Calculated properties

With r²SCAN, we obtain for KEu2Si4O10F in P2_1/c, #14 a unit cell volume of 1038 Å³, a number of formula units Z of 4 and a volume per atom of 14.42 Å³. With r²SCAN, we obtain for LiTa3O8 in P2_1/c, #14 a unit cell volume (Z = 4) of 549.1 Å³ and a volume per atom of 11.44 Å³. Calculations on Bi2Se2IBr in Pmn21 with rev-vdW-DF2 yield a unit cell volume of 390.3 Å³ and a number of atoms in the cell of 12. With GGA-PBEsol, we obtain for MgHf2B6 in P6/mmm, #191 a unit cell volume (Z = 1) of 86.79 Å³. With HSE, we obtain for MgLu2S3 in P-3m1 a unit cell volume of 113.9 Å³ and a number of atoms in the cell of 6. With PET-OMAD-S (machine-learned potential), we obtain for LiVO2 in R-3m a unit cell volume (hexagonal axes) of 98.25 Å³, a number of formula units Z of 3 and a volume per atom of 8.187 Å³. With r²SCAN, we obtain for KSrF3 in R3c, #161 a unit cell volume (hexagonal axes) of 583.2 Å³ and a number of formula units Z of 6. Calculations on Gd3TiO6 in Cmc2_1, #36 with r2SCAN+U yield a unit cell volume of 562.4 Å³ and a number of atoms in the cell of 40. Calculations on Hf3Ge2 in P4/mbm, #127 with MACE-MPA-0 (a learned potential that was trained on PBE), at its own relaxed structure and not DFT's yield a unit cell volume (10 atoms) of 186.8 Å³. Calculations on CuScF4 in R-3m, #166 with SevenNet-0 (machine-learned potential) yield a unit cell volume (hexagonal axes) of 225.8 Å³ and a number of formula units Z of 3. Calculations on KB3S5 in P1, #1 with mBEEF yield a unit cell volume (9 atoms) of 193.0 Å³. Calculations on Ca2Ni5B4 in C2/m, #12 with r²SCAN yield a unit cell volume (22 atoms) of 262.5 Å³ and a volume per atom of 11.93 Å³. With r²SCAN, we obtain for Ca2NiCoN2 in P4_2/mnm, #136 a unit cell volume (12 atoms) of 176.4 Å³. With r2SCAN+U, we obtain for Ho2NiB4O10 in P2_1/c, #14 a unit cell volume of 302.6 Å³ and a number of formula units Z of 2. With r2SCAN+rVV10, we obtain for CsFe2P2 in I4/mmm, #139 a unit cell volume (Z = 2) of 215.2 Å³ and a volume per atom of 21.52 Å³. Calculations on HfZrN2Br2 in Pmm2, #25 with PBE+D3(BJ) yield a unit cell volume of 127.0 Å³, a number of atoms in the cell of 6 and a volume per atom of 21.16 Å³.